Calculated properties

Q: What does r2SCAN+U give for BiCrGeO₆ (P4₂nm) (600 K)?
A: The κL is 7.1 W/m·K, the lattice thermal conductivity κ_pure of isotopically pure material is 7.1 W/m·K, the phonon thermal conductivity κph in grains of size 100 nm is 4.9 W/m·K, the phonon thermal diffusivity is 2.0 mm²/s, the volumetric specific heat at constant volume is 3.47 MJ/(m³ K) and the anharmonic linewidth/frequency (heat-capacity-weighted, %) is 2.5.

Q: What does r2SCAN meta-GGA give for AgAlGeO₄ (I4̄) (600 K)?
A: The κL is 1.6 W/m·K, the lattice thermal conductivity κ_pure of isotopically pure material is 1.6 W/m·K, the phonon thermal conductivity κph in grains of size 100 nm is 1.4 W/m·K, the phonon thermal diffusivity is 0.61 mm²/s, the volumetric specific heat at constant volume is 2.62 MJ/(m³ K) and the anharmonic linewidth/frequency (heat-capacity-weighted, %) is 6.6.

Task: estimate the r2SCAN meta-GGA result for LiMoO₂(PO₄) (P2₁/c) (300 K).
Answer: κph ∥ a 1.8 W/m·K, lattice thermal conductivity along the b axis 1.2 W/m·K and lattice thermal conductivity along the c axis 1.4 W/m·K

Task: estimate the r2SCAN+U result for SrVMoO₆ (P1) (600 K).
Answer: κL 1.9 W/m·K, lattice thermal conductivity κ_pure of isotopically pure material 1.9 W/m·K, phonon thermal conductivity κph in grains of size 100 nm 1.7 W/m·K, phonon thermal diffusivity 0.67 mm²/s, volumetric specific heat at constant volume 2.81 MJ/(m³ K) and anharmonic linewidth/frequency (heat-capacity-weighted, %) 7.9

Q: What does r2SCAN+U give for Mg14ZnNiO16 (P4/mmm) (at 300 K)?
A: The κph ∥ a is 27 W/m·K, the lattice thermal conductivity along the b axis is 27 W/m·K and the lattice thermal conductivity along the c axis is 28 W/m·K.

Task: estimate the r2SCAN+rVV10 result for LiHgPO4 (P-421m) (at 600 K).
Answer: κph ∥ a 2.8 W/m·K, lattice thermal conductivity along the b axis 2.8 W/m·K and lattice thermal conductivity along the c axis 1.1 W/m·K

Task: estimate the r2SCAN+U result for CaW2O6 (C2/m) (at 300 K).
Answer: κL 6.1 W/m·K, lattice thermal conductivity κ_pure of isotopically pure material 6.1 W/m·K, phonon thermal conductivity κph in grains of size 100 nm 4.4 W/m·K, phonon thermal diffusivity 2.6 mm²/s, volumetric specific heat at constant volume 2.36 MJ/(m³ K) and anharmonic linewidth/frequency (heat-capacity-weighted, %) 1.9

Task: estimate the r2SCAN meta-GGA result for AgAlSiS₄ (I4̄) (600 K).
Answer: κph ∥ a 1.3 W/m·K, lattice thermal conductivity along the b axis 1.3 W/m·K and lattice thermal conductivity along the c axis 1.3 W/m·K

Task: estimate the r2SCAN+rVV10 result for alpha-TiNI (300 K).
Answer: κph ∥ a 13 W/m·K, lattice thermal conductivity along the b axis 14 W/m·K and lattice thermal conductivity along the c axis 1.5 W/m·K

Q: What does r2SCAN+U give for YCrO3 (Pnma) (at 300 K)?
A: The κph ∥ a is 9.6 W/m·K, the lattice thermal conductivity along the b axis is 9.3 W/m·K and the lattice thermal conductivity along the c axis is 9.7 W/m·K.

Task: estimate the r2SCAN+U result for ZnFeRhO₄ (Imma) (600 K).
Answer: κL 11 W/m·K, lattice thermal conductivity κ_pure of isotopically pure material 11 W/m·K, phonon thermal conductivity κph in grains of size 100 nm 6.6 W/m·K, phonon thermal diffusivity 3.1 mm²/s, volumetric specific heat at constant volume 3.54 MJ/(m³ K) and anharmonic linewidth/frequency (heat-capacity-weighted, %) 2.4

Q: What does r2SCAN meta-GGA give for SnGe3 (P-4m2) (at 300 K) (remark: metallic, and in good metals electrons carry most of the heat; the lattice part leaves out scattering by electrons, so may be too high)?
A: The κph ∥ a is 32 W/m·K, the lattice thermal conductivity along the b axis is 32 W/m·K and the lattice thermal conductivity along the c axis is 28 W/m·K.